Computed values

Mg$_{4}$IrPtAl$_{2}$ [No. 187] by PET-OMat-S (machine-learned potential) => volume of the conventional unit cell (Z = 1) 143.0 Å³
Rb$_{2}$AgPO$_{4}$ [No. 11] by PET-MAD-S 1.6 (machine-learned potential) => unit cell volume (Z = 2) 265.8 Å³
Cd$_{3}$HgZnSe$_{5}$ [No. 9] by r2SCAN => cell volume 1104 Å³, number of formula units Z 4, volume per atom 27.61 Å³
Tm$_{5}$Re$_{2}$O$_{12}$ [No. 12] by r2SCAN => conventional cell volume (38 atoms) 475.4 Å³
Li5V2O6 [Cc] by PBE+U => unit cell volume (Z = 4) 487.2 Å³
TiO$_{2}$ (titanium(IV) oxide) [No. 154] by PBEsol => unit cell volume (Z = 3) 176.6 Å³, volume per atom 19.63 Å³
ordered In$_{0.5}$Sc$_{0.5}$N [No. 26] by PET-OMat-S (machine-learned potential) => unit cell volume (8 atoms) 122.5 Å³, volume per atom 15.31 Å³
PdBr$_{2}$ (palladous bromide) [No. 12] by r²SCAN+rVV10 => unit cell volume 160.6 Å³, number of atoms in the cell 6
ordered Zr$_{2.5}$Ti$_{0.5}$ZnIn$_{2}$ [No. 139] by BEEF-vdW => unit cell volume (24 atoms) 497.1 Å³
tetragonal calcium titanium trioxide by HSE06 => volume of the conventional unit cell (20 atoms) 222.4 Å³
GaTi$_{4}$N$_{3}$ [No. 194] by r2SCAN => volume of the unit cell 178.6 Å³, number of atoms in the cell 16, volume per atom 11.16 Å³
Ga2YB2N5 [R3m] by SCAN => unit-cell volume (hexagonal axes, 30 atoms) 308.2 Å³, volume per atom 10.27 Å³
RbKMgGeO$_{4}$ [No. 82] by SevenNet-l3i5 (machine-learned potential) => cell volume 270.3 Å³, number of atoms in the cell 16, volume per atom 16.89 Å³
BiSbO$_{2}$Se [No. 65] by PBEsol => unit cell volume (20 atoms) 348.3 Å³, volume per atom 17.42 Å³
ZrRh2Cu [P4/mmm] by TM => cell volume V 58.73 Å³, number of formula units Z 1
ordered Sn$_{0.5}$Ge$_{0.5}$ [No. 51] by GFN1-xTB (tight binding) => volume of the unit cell 113.2 Å³, number of atoms in the cell 4